formula & space group & system & functional & result \\
\hline
Ca$_4$Au$_5$In & #123 & - & r²SCAN & Au 5d orbital occupancy per atom 9.8; DOS-weighted average of E − E$_F$ over occupied Au 5d states -4.66 eV; In 5s orbital occupancy per atom 1.5; DOS-weighted average of E − E$_F$ over occupied In 5s states -5.07 eV; In 5p orbital occupancy per atom 2.2; DOS-weighted average of E − E$_F$ over occupied In 5p states -3.64 eV \\
Ti4CuAu & P4/mmm & - & r²SCAN & incompressibility 141 GPa \\
Ti2Ta3Al3 & Pmmm & - & r²SCAN & imaginary part of the interband dielectric function at 3 eV 19; imaginary part of the interband dielectric function at 5 eV 9.2 \\
Ta$_5$Cr$_4$ & #139 & - & GGA-PBEsol & formation energy 0.03 eV atom⁻¹ \\
perovskite KMgF$_3$ & - & interstitial hydrogen atom (H$_{i}$) & r²SCAN with HSE06 band edges & unpaired electron count at charge +1 0.00; unpaired electron count at charge 0 1; unpaired electron count at charge -1 0.00 \\
Ti$_3$V$_3$Sb$_2$ & #155 & - & r²SCAN & logarithmic volume derivative of the magnetic moment 5.22 \\
Pd$_8$CuSi$_2$ & #12 & - & r²SCAN & incompressibility 164 GPa \\
ZnInGaO4 & R3m & electrons & HSE06 + spin-orbit coupling & 600 K Seebeck coefficient when doped to 1e+18 carriers per cubic centimeter -405 μV K⁻¹; 600 K Seebeck coefficient when doped to 1e+19 carriers per cubic centimeter -215 μV K⁻¹; 600 K Seebeck coefficient when doped to 1e+20 carriers per cubic centimeter -71 μV K⁻¹ \\
Ti$_2$W$_5$ & #166 & - & r²SCAN & lowest zone-center optical phonon frequency (negative if imaginary) 128.8 cm^-1 \\
CuAgSb$_2$Se$_4$ & #31 & - & r²SCAN & electron effective mass m* 0.27 m0 \\
Ho$_3$O$_4$Cl & #63 & - & r²SCAN+rVV10 & incompressibility 122 GPa \\
Zr4PtCu & P4/mmm & - & r²SCAN & ⟨V$_{Bader}$⟩(Zr) 17.7 Å^3; ⟨V$_{Bader}$⟩(Pt) 24.9 Å^3; ⟨V$_{Bader}$⟩(Cu) 20.1 Å^3 \\